First-principles data

the Rb-Ni-In compound Rb₂Ni₉In₁₁ [R3̄m, rhombohedral] was studied in r2SCAN, for its lowest face, where its surface energy equals 0.05 J m-2.